DFT-r2SCAN gives the (10-10) surface of Ba₇Al₁₃ intermetallic [P-3m1] (terminated by half a layer of Al, with Ba₂Al₃, 2 Al and Ba₃Al beneath) a work function Φ of 3.33 eV.
DFT-r2SCAN predicts that a (110)-oriented Heusler YAu₂In surface [Fm-3m] (YAu₂In-terminated, with YAu₂In beneath) has a work function Φ of 3.92 eV.
DFT-r2SCAN predicts that the (010) surface of zirconium zinc nitride Zr₂ZnN [Cmcm] has a work function Φ of 4.67 eV.
DFT-r2SCAN gives a (210)-oriented C15 TaV₂ surface [Fd-3m] a work function Φ of 3.77 eV.
DFT-r2SCAN predicts that the (0001) surface of titanium sulfide Ti₂S₃ [R-3] (terminated by 3 S, with 3 Ti beneath) has a work function Φ of 5.63 eV.
DFT-HSE06 predicts that a (10-11) film of Ta6Al7 (about 13 Å thick, with Si for the outermost Al) has a work function Φ of 3.92 eV.
DFT-r2SCAN gives the (101) surface of niobium nickel silicide Nb₄NiSi [P4/mcc] (terminated by 2 Nb, with NiSi beneath) a work function Φ of 4.04 eV.
DFT-r2SCAN predicts that the (10-11) surface of Mo2GaC MAX phase [P63/mmc] (ending in Ga over Mo and C) has a work function Φ of 4.23 eV.
DFT-r2SCAN predicts that the (110) surface of copper aluminum germanide CuAlGe [F-43m] (6.1-Å-thick slab) has a work function Φ of 4.75 eV.
DFT-r2SCAN predicts that the (001) surface of TiTa₄W₃ intermetallic [Pmmm] (TiTa-terminated, with W beneath) has a work function Φ of 4.66 eV.
r²SCAN+rVV10 predicts that a (101)-oriented ordered Hg₀.₈Cd₀.₂Te₀.₂Se₀.₈ surface [I-4m2] (Se-terminated, with Hg and Se beneath) has a work function Φ of 5.47 eV.
r²SCAN+rVV10 gives the (111) surface of VZn2Ga [P4/mmm] a work function Φ of 4.74 eV.